Calculated properties

We ran r2SCAN on tetragonal Ag4Ba2GaIn3 in No. 115 and found that its distance to the convex hull is 63 meV atom⁻¹, its atomization energy per atom is 2.88 eV atom⁻¹, its DOS at E_F is 0.64 per eV per atom, its bare Sommerfeld coefficient is 15.0 mJ/(mol K²) and its calculated density is 7.09 g cm⁻³. When Ag3Sn with Zn on 9 of 18 Ag sites and In on 3 of 6 Sn sites is calculated with r2SCAN (remark: it fails the test of stability), the volume change vs. the unreacted elements is -1.01 %, the ΔH_f is 0.0345 eV/atom and the formation energy relative to competing phases is 0.069 eV/atom. We ran a learned potential, harmonic, at constant volume, without any electrons' part, on a structure that the potential relaxed and DFT didn't on orthorhombic GeLa2Pt in No. 38 and found that its MLIP harmonic C_V(298 K) is 97.6 J/(mol K). When tetragonal Ca2Ge3Pt4Sc in No. 115 is calculated with r2SCAN, the distance to the convex hull is 58 meV atom⁻¹, the atomization energy per atom is 5.21 eV atom⁻¹, the DOS at E_F is 0.56 per eV per atom, the bare Sommerfeld coefficient is 13.3 mJ/(mol K²), the calculated density is 9.74 g cm⁻³ and the energy of formation including the spin-orbit interaction is -0.941 eV atom⁻¹. When tetragonal Fe2Rh9Zn in No. 123 is calculated with r2SCAN, the distance to the convex hull is 61 meV atom⁻¹, the atomization energy per atom is 5.10 eV atom⁻¹, the DOS at E_F is 0.88 per eV per atom, the bare Sommerfeld coefficient is 25.0 mJ/(mol K²) and the calculated density is 11.28 g cm⁻³. When Hf2RhAu in C2/m is calculated with r2SCAN, the distance to the convex hull is 0.0 meV atom⁻¹, the atomization energy per atom is 6.17 eV atom⁻¹, the DOS at E_F is 0.51 per eV per atom, the bare Sommerfeld coefficient is 4.84 mJ/(mol K²), the calculated density is 14.51 g cm⁻³ and the energy of formation including the spin-orbit interaction is -0.796 eV atom⁻¹. We ran r2SCAN on rhombohedral CaRh6Se8 in No. 148 and found that its distance to the convex hull is 112 meV atom⁻¹, its atomization energy per atom is 4.26 eV atom⁻¹, its DOS at E_F is 0.56 per eV per atom, its bare Sommerfeld coefficient is 19.8 mJ/(mol K²) and its calculated density is 7.22 g cm⁻³. We ran r2SCAN on orthorhombic F8HgSr2 in No. 71 and found that its distance to the convex hull is 41 meV atom⁻¹, its atomization energy per atom is 3.76 eV atom⁻¹, its DOS at E_F is 0.55 per eV per atom, its bare Sommerfeld coefficient is 14.3 mJ/(mol K²), its calculated density is 5.99 g cm⁻³ and its energy of formation including the spin-orbit interaction is -2.768 eV atom⁻¹. We ran PBEsol+DMFT on tetragonal CoMn4PdTa6 in No. 139 and found that its Sommerfeld coefficient γ is 53.14 mJ/(mol K²). When orthorhombic Ho2InNi2 in No. 65 is calculated with r2SCAN, the distance to the convex hull is 0.0 meV atom⁻¹, the DOS at E_F is 0.50 per eV per atom, the bare Sommerfeld coefficient is 5.90 mJ/(mol K²) and the calculated density is 9.43 g cm⁻³. When SrCoN in P42/mmc is calculated with r2SCAN, the distance to the convex hull is 10 meV atom⁻¹, the atomization energy per atom is 4.35 eV atom⁻¹, the DOS at E_F is 0.06 per eV per atom, the bare Sommerfeld coefficient is 0.39 mJ/(mol K²) and the calculated density is 5.26 g cm⁻³. We ran PBEsol+DMFT on orthorhombic Pt4Rh3 in No. 69 and found that its Sommerfeld coefficient γ is 35.175 mJ/(mol K²). We ran PBEsol+DMFT on CrMn2Co in P4/mmm and found that its Sommerfeld coefficient γ is 83.92 mJ/(mol K²). In the lab, BaCeS6Sn2 (Pmc21) shows a density of 4.899 g/cm³ (orthorhombic, calculated from X-ray cell). We ran r2SCAN on orthorhombic BaCeS6Sn2 in No. 26 and found that its atomization energy per atom is 4.42 eV atom⁻¹, its DOS at E_F is 0.12 per eV per atom, its bare Sommerfeld coefficient is 2.9 mJ/(mol K²) and its calculated density is 4.78 g cm⁻³. We ran PBEsol+DMFT on monoclinic FeNbSe2 in No. 14 and found that its Sommerfeld coefficient γ is 37.860 mJ/(mol K²). In experiments on As2Te3 (C2/m), the heat capacity is 127.9 J/(mol K) (monoclinic, 298.15 K). When α-arsenic(III) telluride (As2Te3) in No. 12 is calculated with r2SCAN+rVV10, the C_v(50 K) is 63.0 J/(mol K), the C_v(100 K) is 100.0 J/(mol K), the C_v(200 K) is 117.5 J/(mol K), the C_v(298 K) is 121.5 J/(mol K), the C_v(600 K) is 124.0 J/(mol K) and the C_v(1000 K) is 124.5 J/(mol K). We ran r2SCAN on silinaite (NaLiSi2O5·2H2O) and found that its 50 K vibrational entropy is 12 J/(mol K), its 100 K vibrational entropy is 50 J/(mol K), its 200 K vibrational entropy is 136 J/(mol K), its 298 K vibrational entropy is 213 J/(mol K), its 600 K vibrational entropy is 393 J/(mol K) and its 1000 K vibrational entropy is 549 J/(mol K). We ran a learned potential, quasi-harmonic to first order, at constant pressure, on a structure that the potential relaxed and DFT didn't on orthorhombic N3Ti4Zn in No. 63 and found that its heat capacity at constant pressure at 300 K by a learned potential is 155.2 J/(mol K). When CaIrZnGa in Amm2 is calculated with r2SCAN, the distance to the convex hull is 47 meV atom⁻¹, the atomization energy per atom is 3.91 eV atom⁻¹, the DOS at E_F is 0.37 per eV per atom, the bare Sommerfeld coefficient is 3.48 mJ/(mol K²), the calculated density is 7.99 g cm⁻³ and the energy of formation including the spin-orbit interaction is -0.516 eV atom⁻¹. When cubic Al2PdPt in No. 225 is calculated with PBEsol, the lowest q = 0 optical phonon frequency ν_opt (minus sign if imaginary) is 104.5 cm-1, the mean coefficient of linear thermal expansion at T = 300 K is 13.27 ppm/K, the Grüneisen parameter at 300 K is 2.733, the constant-pressure heat capacity at 300 K is 96.48 J/(mol K) and the entropy at 298.15 K is 139.12 J/(mol K). When tetragonal Au4In6Sr in No. 121 is calculated with r2SCAN, the distance to the convex hull is 115 meV atom⁻¹, the atomization energy per atom is 3.06 eV atom⁻¹, the DOS at E_F is 0.42 per eV per atom, the bare Sommerfeld coefficient is 10.8 mJ/(mol K²), the calculated density is 9.33 g cm⁻³ and the energy of formation including the spin-orbit interaction is -0.358 eV atom⁻¹. We ran r2SCAN on monoclinic Ag2PdSr4 in No. 12 and found that its distance to the convex hull is 36 meV atom⁻¹, its atomization energy per atom is 2.76 eV atom⁻¹, its DOS at E_F is 0.42 per eV per atom, its bare Sommerfeld coefficient is 7.00 mJ/(mol K²) and its calculated density is 4.57 g cm⁻³. When tetragonal InRu2Y3 in No. 123 (-1% uniaxial strain along [100]) is calculated with PBEsol+DMFT, the Sommerfeld coefficient γ is 8.136 mJ/(mol K²). We ran r2SCAN+rVV10 on monoclinic Ba4BiI3 in No. 13 and found that its distance to the convex hull is 4 meV atom⁻¹, its atomization energy per atom is 3.57 eV atom⁻¹, its DOS at E_F is 0.48 per eV per atom, its bare Sommerfeld coefficient is 9.12 mJ/(mol K²), its calculated density is 5.48 g cm⁻³ and its energy of formation including the spin-orbit interaction is -1.577 eV atom⁻¹.